{"formula": "LaPtAsO₆", "sg": "P312, #149", "xc": "OFR2", "remark": "doubtful", "me* [m₀]": 1.57}
{"formula": "HfP₂S₆", "sg": "Fdd2, #43", "xc": "r2SCAN+rVV10 and r2SCAN", "frequency of the strongest Raman-active phonon [cm-1]": 391, "percentage share of the strongest Raman line in the spectrum's area": 34, "absolute Raman scattering efficiency of the strongest line [×10⁻⁹ per cm per sr]": 940, "combined scattering efficiency of all Raman-active modes [×10⁻⁹ per cm per sr]": 2800, "mean optical dielectric constant": 4.79}
{"formula": "Mn₆Fe₃Co₂Ni", "sg": "Cm, #8", "case": "ε_biax = +1.5% in the (001) plane", "xc": "PET-OMAD-S (machine-learned potential)", "volume per atom [Å³ per atom]": 10.2}
{"formula": "BaIn₅", "sg": "P6/mmm, #191", "xc": "r²SCAN", "Drude plasma energy ħΩ_p [eV]": 5.44, "Fermi velocity vF (rms) [×10⁵ m/s]": 7.94, "ρ·λ [×10⁻¹⁶ Ω m²]": 14.3, "ħω_p,min [eV]": 3.34, "maximum Drude plasma frequency [eV]": 6.23, "resistivity–mean free path product along the best axis [×10⁻¹⁶ Ω m²]": 11.4}
{"formula": "KSnAs", "sg": "P6₃mc, #186", "case": "for T = 300 K", "xc": "r2SCAN+rVV10", "median phonon mean free path for heat conduction [nm]": 28, "thermal-conductivity-weighted median phonon group velocity [km s⁻¹]": 1.8, "median lifetime of heat-carrying phonons [ps]": 16}
{"formula": "Ag2TeO4", "sg": "C2/c", "case": "(001) surface, ending in half a plane of Ag over O, from the bulk band edges", "xc": "r²SCAN", "E_vac − E_CBM [eV]": 5.62}
{"formula": "Fm-3m Ir2P(100) on C2/c Ba2ZnO3(001)", "xc": "r2SCAN+rVV10", "remark": "this method failed a lab check: work of separation", "ideal work of separation (W_sep) [J m-2]": 1.62}
{"formula": "Ag2PdCr2O6", "sg": "C2/m", "xc": "r2SCAN+U", "hull distance [meV atom⁻¹]": 43, "volumetric mass density [g cm⁻³]": 6.04}
{"formula": "AgCd₂GaSe₄", "sg": "I4̄2m, #121", "xc": "r2SCAN+rVV10", "electron effective mass mn* (density of states) [m₀]": 0.099, "effective density of states in the conduction band at 300 K [cm⁻³]": 7.8e+17, "E_CB2 − E_CB1 [eV]": 2.06, "effective hole mass [m₀]": 0.74, "effective hole mass for density of states calculations [m₀]": 0.97, "effective density of states in the valence band at 300 K [cm⁻³]": 2.4e+19}
{"formula": "HgIn4Sb4Se", "sg": "R3m", "xc": "PET-OMat-S (machine-learned potential)", "incompressibility [GPa]": 39}
{"formula": "CaB₂S₄", "sg": "Pbcn, #60", "xc": "r²SCAN", "r²SCAN energy gap without spin-orbit interaction [eV]": 2.38}
{"formula": "CaLa", "sg": "P3̄m1, #164", "xc": "r²SCAN", "R at λ = 450 nm [%]": 58, "R at λ = 550 nm [%]": 64, "R at λ = 633 nm [%]": 62, "R at λ = 650 nm [%]": 62}
{"formula": "VMoAlGe3", "sg": "C2", "case": "double counting: fixed, bands: pbesol, kelvin: 600", "xc": "PBEsol+DMFT at 600 K with a fixed double counting", "magnetic-ion contribution to the states at the poorer edge of the DMFT gap (0 if there is no gap or a wide band sets it) [%]": 0.00}
{"formula": "TiMnIrSi", "sg": "F-43m", "xc": "r²SCAN", "cohesive energy including spin-orbit coupling [eV atom⁻¹]": 5.46}
{"formula": "(001)-oriented Mo₈O₂₃ surface", "sg": "P2/c, #13", "case": "outermost layer a half-occupied layer of O, subsurface MoO, a half-occupied layer of O and 2 O", "xc": "r2SCAN+U", "filled surface-state level above Ev [eV]": 0.11, "tensile surface stress τ averaged over in-plane directions [N/m]": 0.4}
{"formula": "CaAgZnF₆", "sg": "P4₂nm, #102", "xc": "r2SCAN and HSE06", "remark": "has imaginary modes", "clamped-ion dielectric permittivity ε(∞)": 2.52, "index of refraction": 1.59, "optical anisotropy Δn": 0.042, "electronic zero-frequency reflectivity R(0)": 0.052, "electronic contribution to the polarizability [Å³ per formula unit]": 10.0, "ωLO,max [cm-1]": 517}
{"formula": "Hf₂ZrSnN", "sg": "Cmcm, #63", "xc": "r²SCAN", "N(EF) including spin-orbit coupling [per eV per atom]": 0.45}
{"formula": "hexagonal copper scandium oxide (112̄0)/tetragonal Ga₂AsP(100) [zincblende (110)]", "xc": "r2SCAN+rVV10", "ideal work of separation (W_sep) [J m-2]": 1.00, "minimum atom–atom distance between film and substrate [Å]": 2.01, "interfacial dipole shift [eV]": -1.81}
{"formula": "V6CoGa", "sg": "Pm-3", "case": "(111) surface, ending in 3 V over Co", "xc": "r²SCAN", "work function Φ [eV]": 3.62}
{"formula": "CaNi₂Ga₅", "sg": "Immm, #71", "xc": "r²SCAN", "elastic stiffness constant C44 [GPa]": 47.6, "elastic stiffness constant C55 [GPa]": 44.0, "elastic stiffness constant C66 [GPa]": 58.6}
{"formula": "WMoSe4", "sg": "P-6m2", "case": "Se on W's site", "xc": "DD-RSH-CAM", "remark": "further charges may be stable", "trap level Et − Ev (0/−) [eV]": 0.97, "trap depth Ec − Et (0/−) [eV]": 0.45}
{"formula": "Lu₅GaS₉", "sg": "P1̄, #2", "xc": "r²SCAN", "elastic stiffness constant C11 [GPa]": 99.6, "elastic stiffness constant C12 [GPa]": 39.2, "elastic stiffness constant C13 [GPa]": 27.6, "elastic stiffness constant C22 [GPa]": 97.3, "elastic stiffness constant C23 [GPa]": 31.4, "elastic stiffness constant C33 [GPa]": 96.8}
{"formula": "BaSi₂P₂", "sg": "P4₂mc, #105", "xc": "r²SCAN", "hole–LO-phonon Fröhlich coupling αh": 0.573, "hole polaron binding energy [meV]": 14, "m* (hole polaron) [m₀]": 0.35, "average energy of the polar longitudinal-optic modes [meV]": 24}
{"formula": "Zr₉V₄S", "sg": "Cmcm, #63", "xc": "r²SCAN", "magnetic moment [μB/atom]": 0.00}
{"formula": "wurtzite ZnSe", "sg": "P63mc", "case": "+1% biaxial strain in the (11-20) plane", "xc": "LDA", "strain energy [meV atom⁻¹]": 1.527, "average in-plane stress (tensile positive) [GPa]": 1.105}
{"formula": "ZnSnP₂O₇", "sg": "P1̄, #2", "xc": "HSE06", "magnetic moment [μB/atom]": 0.00}
{"formula": "Co₂O₃F", "sg": "Cmce, #64", "xc": "r2SCAN+U", "average Bader volume of Co [Å³]": 7.3, "average Bader volume of O [Å³]": 11.1, "average Bader volume of F [Å³]": 10.8}
{"formula": "V₅Cr", "sg": "Cmmm, #65", "xc": "r²SCAN", "calculated band gap [eV]": 0.00}
{"formula": "RbH4Cl", "sg": "Pmmn", "xc": "r²SCAN", "hull distance [meV atom⁻¹]": 31, "atomisation energy per atom [eV atom⁻¹]": 2.61, "volumetric mass density [g cm⁻³]": 2.01}
{"formula": "Au₂SnSTe₂", "sg": "P3m1, #156", "case": "with the lattice vectors of In₂SnSTe₂", "xc": "PBEsol", "remark": "doubtful: a control may not isolate what it is meant to, or may not be quite as described", "average nearest-neighbor distance ⟨dNN⟩ [Å]": 2.859, "mean Au-site bond distance (CN = 6) [Å]": 2.934}
{"formula": "Hf₆NbSn₂", "sg": "P6̄2m, #189", "xc": "r²SCAN", "real dielectric function ε1(633 nm)": 0.57, "Im(ε) at 633 nm": 24}
{"formula": "LaMgCu", "sg": "P6̄2m, #189", "xc": "r²SCAN", "ρ(300 K) for 8 nm × 8 nm wire from r2SCAN [μΩ·cm]": 75.1}